[Boltzmann equation in r²SCAN+rVV10] VSCl in C2/m, No. 12 (remark: without scattering by spins): ratio of the best direction's lattice thermal conductivity to the worst's at 300 K by the Boltzmann equation in r2SCAN = 14.75, lattice thermal conductivity in its worst direction at 300 K by the Boltzmann equation in r2SCAN = 1.61 W/(m K), mean lattice thermal conductivity in r2SCAN with dispersion forces at 300 K = 13.1 W/(m K)
[Boltzmann equation in r²SCAN] Cu2HgSnSeS3 in Cm, No. 8 (remark: without scattering by electrons): ratio of the best direction's lattice thermal conductivity to the worst's at 300 K by the Boltzmann equation in r2SCAN = 1.40, lattice thermal conductivity in its worst direction at 300 K by the Boltzmann equation in r2SCAN = 1.46 W/(m K), mean lattice thermal conductivity in r2SCAN at 300 K = 1.84 W/(m K)